Computed values

r²SCAN run on Ni9PdSb2 (P4/mmm, no. 123) finished: cell volume V (12 atoms) = 147.6 Å³
SCAN run on NiCu (P-6m2, no. 187) finished: cell volume V = 21.38 Å³, number of atoms in the cell = 2